First-principles data

[r2SCAN+U] Fe2BP3O12 (space group P63/m), neutral O vacancy, site 12i at 0.16 0.73 0.58, O-rich: change in total magnetization = 0.0 μ_B